compound & space group & functional & ratio of absorption cross-section to particle volume for a small sphere suspended in water at wavelengths of 400 to 700 nm [μm²/μm³] & ratio of absorption cross-section to particle volume for a small sphere suspended in water at wavelengths of 700 to 1350 nm [μm²/μm³] \\
\hline
AlAu8Mg2 & Immm, No. 71 & r2SCAN & 19 & 2.6 \\